Calculated properties

Task: estimate the r2SCAN meta-GGA result for CaLaPd4Al2 in P-6m2.
Answer: DOS at the Fermi level 0.50 per eV per atom

Task: estimate the r2SCAN meta-GGA result for NiCuAl in Pnma.
Answer: magnitude of the Cu quadrupole coupling constant 12.6 MHz, highest nuclear quadrupole resonance frequency of copper 6.47 MHz, aluminum electric field gradient (V_zz) -0.98 ×10²¹ V/m², asymmetry parameter η of the Al EFG tensor 0.89, magnitude of the Al quadrupole coupling constant 3.48 MHz and highest nuclear quadrupole resonance frequency of aluminum 0.938 MHz

Q: What does r2SCAN meta-GGA give for Tb11Rh4Cd9 in Cmmm?
A: The bulk modulus is 69 GPa.

Q: What does r2SCAN meta-GGA give for Ti2V5Mo4 in C2/m?
A: The modulus of elasticity in shear is 38.7 GPa, the tensile modulus is 109 GPa, the Poisson's ratio is 0.41, the density is 7.58 g/cm³, the bulk modulus B is 192 GPa and the universal anisotropy is 5.1.